First-principles data

* HfTa2Nb3N6 [Pm]: SevenNet-l3i5 (machine-learned potential) conventional cell volume 132.1 Å³, number of atoms in the cell 12
* SnSi4CGe4 [R3m]: GGA-PBEsol unit cell volume (hexagonal axes) 606.3 Å³, number of formula units Z 3
* BaHfPt2 [Amm2]: vdW-DF-C09 (remark: doubtful: it relaxed to a cell whose proportions differ from the given one's by over 8%) unit cell volume (Z = 2) 191.9 Å³
* LiZnPS4 [I-4]: PET-MAD-S 1.6 (machine-learned potential) unit-cell volume 299.8 Å³, number of formula units Z 2
* Hf3Al4C6 [R-3m]: r2SCAN meta-GGA conventional cell volume (hexagonal axes) 463.7 Å³, number of formula units Z 3, volume per atom 11.89 Å³
* IrCuAl2 [Cmme]: PET-OMat-S (machine-learned potential) cell volume 218.0 Å³, number of formula units Z 4
* Be2SeS [P-4m2]: GGA-PBE unit cell volume 63.60 Å³, number of formula units Z 1, volume per atom 15.90 Å³
* cubic calcium metagermanate perovskite: MACE-MPA-0 (machine-learned potential) unit cell volume 54.31 Å³, number of atoms in the cell 5